Simulation summary

- Y₄AsTeSe₂ [P2/m]: r2SCAN+rVV10 resistivity times mean free path along worst axis 30.0 ×10⁻¹⁶ Ω m²
- VCo2Ni8 [C2/m]: r²SCAN resistivity times mean free path along worst axis 18.5 ×10⁻¹⁶ Ω m², spin polarisation of current 18 %
- Ba2Zn4In3Sn [P-4m2]: r²SCAN resistivity times mean free path along worst axis 33.9 ×10⁻¹⁶ Ω m²
- calcium manganese germanide (CaMn₆Ge₆) [P6/mmm]: r²SCAN resistivity times mean free path along worst axis 22.7 ×10⁻¹⁶ Ω m², spin polarisation of current 4 %
- plutonium mercury indium antimonide (PuHgInSb) [Pmmm]: r2SCAN+rVV10 resistivity times mean free path along worst axis 44.4 ×10⁻¹⁶ Ω m²
- palladium germanide (Pd₅Ge) [C2/m]: r²SCAN resistivity times mean free path along worst axis 17.4 ×10⁻¹⁶ Ω m²
- Rh4Ir2Pt3 [C2/m]: r²SCAN resistivity times mean free path along worst axis 5.71 ×10⁻¹⁶ Ω m²
- Nb-Mn-Fe compound Nb₂Mn₃Fe [C2]: r²SCAN resistivity times mean free path along worst axis 30.2 ×10⁻¹⁶ Ω m²
- Mg4TaRh5 [P4/mmm]: r²SCAN resistivity times mean free path along worst axis 23.1 ×10⁻¹⁶ Ω m²
- Ta3V2Ga3 [P63/mcm]: r²SCAN resistivity times mean free path along worst axis 52.1 ×10⁻¹⁶ Ω m²
- scandium nickel aluminum germanide (Sc₃NiAl₃Ge₂) [P6̄2m]: r²SCAN resistivity times mean free path along worst axis 31.1 ×10⁻¹⁶ Ω m²
- Y₈NSe₃S₄ [R3̄m]: r²SCAN resistivity times mean free path along worst axis 27.1 ×10⁻¹⁶ Ω m²
- LaYAu2 [Amm2]: r²SCAN resistivity times mean free path along worst axis 20.5 ×10⁻¹⁶ Ω m²
- Mg-Rh-Sn compound Mg₄Rh₅Sn [P4/mmm]: r²SCAN resistivity times mean free path along worst axis 25.5 ×10⁻¹⁶ Ω m²
- hafnium ruthenium silicide (Hf₂RuSi₂) [Immm]: r²SCAN resistivity times mean free path along worst axis 29.2 ×10⁻¹⁶ Ω m²
- Y3Sc3In2 [Pmmm]: r²SCAN resistivity times mean free path along worst axis 29.5 ×10⁻¹⁶ Ω m², spin polarisation of current 16 %
- strontium cerium iron oxide (Sr₃CeFe₂O₉) [P3̄m1]: r2SCAN+U resistivity times mean free path along worst axis 113 ×10⁻¹⁶ Ω m², spin polarisation of current 100 %
- Nb2SeS3 [P3m1]: r2SCAN+rVV10 resistivity times mean free path along worst axis 70.6 ×10⁻¹⁶ Ω m², spin polarisation of current 28 %
- calcium indium silicide (Ca₃In₂Si₄) [C2/m]: r²SCAN resistivity times mean free path along worst axis 147 ×10⁻¹⁶ Ω m²
- Pd-Cu-Zn compound Pd₃Cu₂Zn [P3̄m1]: r²SCAN resistivity times mean free path along worst axis 14.9 ×10⁻¹⁶ Ω m²
- Ca-Al compound CaAl₂ [Imma]: r²SCAN resistivity times mean free path along worst axis 41.0 ×10⁻¹⁶ Ω m²
- Sr-Au-In compound SrAu₂In₂ [Pnma]: r²SCAN resistivity times mean free path along worst axis 28.7 ×10⁻¹⁶ Ω m²
- cobalt niobium sulfide (CoNb₂S₄) [Pnnm]: r²SCAN resistivity times mean free path along worst axis 191 ×10⁻¹⁶ Ω m²
- BaAl₂GeSi [P3m1]: r²SCAN resistivity times mean free path along worst axis 302 ×10⁻¹⁶ Ω m²